First-principles data

formula, space group, functional, result
ScZrPt2Zn2, #164, DFT (r2SCAN), unscreened Drude ħω_p 4.78 eV; lowest bare plasma energy over all polarisations 4.68 eV; first (lowest) plasmon energy 12.88 eV; Q_LSP (−ε′/ε″) at 633 nm 0.06; solar absorptance α_s (opaque) 39 %; luminous transmittance of a 10 nm thick film 29 %
LaAuAl, #44, DFT (r2SCAN), unscreened Drude ħω_p 2.98 eV; lowest bare plasma energy over all polarisations 2.67 eV; first (lowest) plasmon energy 12.27 eV; solar absorptance α_s (opaque) 44 %; luminous transmittance of a 10 nm thick film 25 %; hyperbolic spectral bandwidth Δ(ħω) 0.00 eV
Ba4RhI4, C2/m, r2SCAN+rVV10, unscreened Drude ħω_p 1.41 eV; lowest bare plasma energy over all polarisations 0.22 eV; first (lowest) plasmon energy 1.01 eV; interband transition threshold 1.37 eV; width of the transparency window above the plasmon 0.36 eV; solar absorptance α_s (opaque) 78 %
Ac2Ni2In, Cmmm, DFT (r2SCAN), unscreened Drude ħω_p 3.94 eV; lowest bare plasma energy over all polarisations 2.83 eV; first (lowest) plasmon energy 11.22 eV; Q_LSP (−ε′/ε″) at 633 nm 0.19; solar absorptance α_s (opaque) 39 %; luminous transmittance of a 10 nm thick film 23 %
Rh3GeB, #127, DFT (r2SCAN), unscreened Drude ħω_p 1.55 eV; lowest bare plasma energy over all polarisations 1.21 eV; first (lowest) plasmon energy 16.16 eV; solar absorptance α_s (opaque) 46 %; luminous transmittance of a 10 nm thick film 20 %; hyperbolic spectral bandwidth Δ(ħω) 0.00 eV
CrAl, P4/nmm, DFT (r2SCAN), unscreened Drude ħω_p 3.03 eV; lowest bare plasma energy over all polarisations 2.78 eV; first (lowest) plasmon energy 18.83 eV; solar absorptance α_s (opaque) 48 %; luminous transmittance of a 10 nm thick film 17 %; hyperbolic spectral bandwidth Δ(ħω) 0.00 eV
CaLaNiAu, #38, DFT (r2SCAN), unscreened Drude ħω_p 3.80 eV; lowest bare plasma energy over all polarisations 2.99 eV; first (lowest) plasmon energy 8.98 eV; Q_LSP (−ε′/ε″) at 633 nm 0.28; solar absorptance α_s (opaque) 40 %; luminous transmittance of a 10 nm thick film 30 %
CaNiRh2C, #123, DFT (r2SCAN), unscreened Drude ħω_p 2.75 eV; lowest bare plasma energy over all polarisations 2.27 eV; first (lowest) plasmon energy 12.51 eV; Q_LSP (−ε′/ε″) at 633 nm 0.26; solar absorptance α_s (opaque) 42 %; luminous transmittance of a 10 nm thick film 25 %
ordered Zr1.5Ti0.5Pd, #99, DFT (r2SCAN), unscreened Drude ħω_p 4.12 eV; lowest bare plasma energy over all polarisations 3.59 eV; first (lowest) plasmon energy 12.41 eV; Q_LSP (−ε′/ε″) at 633 nm 0.26; solar absorptance α_s (opaque) 38 %; luminous transmittance of a 10 nm thick film 18 %
Ni3Au2Zn4, #12, DFT (r2SCAN), unscreened Drude ħω_p 5.60 eV; lowest bare plasma energy over all polarisations 4.96 eV; Q_LSP (−ε′/ε″) at 633 nm 0.43; solar absorptance α_s (opaque) 35 %; luminous transmittance of a 10 nm thick film 32 %; hyperbolic spectral bandwidth Δ(ħω) 0.00 eV
D024 ZrPd3, -, DFT (r2SCAN), unscreened Drude ħω_p 2.93 eV; lowest bare plasma energy over all polarisations 2.78 eV; first (lowest) plasmon energy 9.67 eV; solar absorptance α_s (opaque) 45 %; luminous transmittance of a 10 nm thick film 9 %; hyperbolic spectral bandwidth Δ(ħω) 0.00 eV
HfAgB, P-3m1, DFT (r2SCAN), unscreened Drude ħω_p 2.79 eV; lowest bare plasma energy over all polarisations 2.58 eV; first (lowest) plasmon energy 16.20 eV; Q_LSP (−ε′/ε″) at 633 nm 0.57; solar absorptance α_s (opaque) 39 %; luminous transmittance of a 10 nm thick film 34 %
Ca2LaZn2, #63, DFT (r2SCAN), unscreened Drude ħω_p 2.48 eV; lowest bare plasma energy over all polarisations 1.38 eV; first (lowest) plasmon energy 11.07 eV; Q_LSP (−ε′/ε″) at 633 nm 0.65; solar absorptance α_s (opaque) 36 %; luminous transmittance of a 10 nm thick film 37 %
Mo2Rh3Pt3, #6, DFT (r2SCAN), unscreened Drude ħω_p 3.53 eV; lowest bare plasma energy over all polarisations 3.23 eV; solar absorptance α_s (opaque) 33 %; luminous transmittance of a 10 nm thick film 8 %; hyperbolic spectral bandwidth Δ(ħω) 0.00 eV; average interband ε₂ between 800 and 2500 nm 58
BiPt2O6, P-31m, DFT (r2SCAN), unscreened Drude ħω_p 2.31 eV; lowest bare plasma energy over all polarisations 1.89 eV; first (lowest) plasmon energy 1.46 eV; width of the transparency window above the plasmon 0.65 eV; solar absorptance α_s (opaque) 72 %; luminous transmittance of a 10 nm thick film 69 %
Rh2Ga2Ge, #164, DFT (r2SCAN), unscreened Drude ħω_p 5.76 eV; lowest bare plasma energy over all polarisations 4.79 eV; first (lowest) plasmon energy 18.99 eV; solar absorptance α_s (opaque) 44 %; luminous transmittance of a 10 nm thick film 25 %; hyperbolic spectral bandwidth Δ(ħω) 0.07 eV